At the r2SCAN level, Ti$_2$Ta$_3$Rh in C2/m, monoclinic shows an average Bader charge of Ti of 1.08 e, an average Bader charge of Ta of -0.19 e and an average Bader charge of Rh of -1.58 e. According to r2SCAN, Ag$_3$Sc$_3$TiS$_8$ in R$\bar{3}$m, rhombohedral has an electron effective mass in the ab plane of 1.5 m_e and a m$_e$* along c of 3.6 m_e. According to r2SCAN with HSE06 band edges, the $\mathrm{O_{As}}$ defect in FeAs$_2$ in Pnnm, orthorhombic (at the allowed chemical potentials that minimize its formation energy) has an E$_f$(q = +1, E$_F$ = E$_{VBM}$) of 1.81 eV and an E$_f$(q = 0, E$_F$ = E$_{VBM}$) of 2.73 eV. According to r2SCAN with HSE06 band edges, Ti on Ta's site in Sr2InTaO6 in P21/c (in the growth that favours it most) (remark: further charges may be stable) has an E$_f$(q = +1, E$_F$ = E$_{VBM}$) of 0.61 eV, an E$_f$(q = 0, E$_F$ = E$_{VBM}$) of 1.46 eV, an E$_f$(q = -1, E$_F$ = E$_{VBM}$) of 2.64 eV and an E$_f$(q = -2, E$_F$ = E$_{VBM}$) of 8.12 eV. At the r2SCAN level, a neutral Ba vacancy in BaIrGe3 in Cmmm (Ba-rich) shows an E$_f$ of 3.39 eV. According to r2SCAN, PdAg$_6$Au$_{12}$ in R$\bar{3}$, rhombohedral has a resistivity–mean free path product along the worst axis of 11.6 ×10⁻¹⁶ Ω m². At the HSE06 level, PtAuO$_2$ in P2/m, monoclinic (-1% uniaxial deformation along [001]) shows a computed E$_g$ of 0.00 eV. According to r2SCAN + SOC, n-type conduction in NbP in I4$_1$md, tetragonal (remark: The undoped crystal's own electrons and holes change the coefficient by 10 μV/K or more up to 10²⁰ per cm³ at 300 K, up to 10²¹ at 600 K and up to 10²¹ at 900 K, and the second set's often at heavier doping and lower temperature too. Those values hang on the overlap, and on giving electrons and holes the same relaxation time. r2SCAN can close a real gap. HSE06 gives these bands no gap) has a thermoelectric power at 300 K and a carrier density of 1e+18 cm⁻³ of -26 μV K⁻¹, a thermoelectric power at 300 K and a carrier density of 1e+19 cm⁻³ of -31 μV K⁻¹, a thermoelectric power at 300 K and a carrier density of 1e+20 cm⁻³ of -56 μV K⁻¹ and a thermoelectric power at 300 K and a carrier density of 1e+21 cm⁻³ of -46 μV K⁻¹. At the PBEsol level, Ba substituting for Sr in Sr3ScCrO6 in R-3c (16.7% Ba) (remark: not the ground state; doubtful) shows a computed largest E$_g$ near the Fermi energy of 1.337 eV. At the r2SCAN+U level, BaCo2(AsO4)2 in R-3 (at 600 K) shows a 50% thermal conductivity accumulation frequency at 100 nm grain size of 67 cm⁻¹ and a 90% thermal conductivity accumulation frequency at 100 nm grain size of 254 cm⁻¹. At the HSE06 + SOC level, p-type transport in CaGa$_2$As$_2$O$_7$ in R32, rhombohedral shows a thermoelectric power at 300 K and a carrier density of 1e+18 cm⁻³ of 740 μV K⁻¹, a thermoelectric power at 300 K and a carrier density of 1e+19 cm⁻³ of 542 μV K⁻¹, a thermoelectric power at 300 K and a carrier density of 1e+20 cm⁻³ of 348 μV K⁻¹ and a thermoelectric power at 300 K and a carrier density of 1e+21 cm⁻³ of 170 μV K⁻¹. At the r2SCAN+rVV10 level, the half-Heusler VFeSb(110)/cubic BaSnO$_3$(110) interface shows a work of separation W$_{sep}$ of 2.75 J/m2, a shortest nearest-neighbour distance across the interface of 1.74 Å and an interface dipole of -0.141 eV.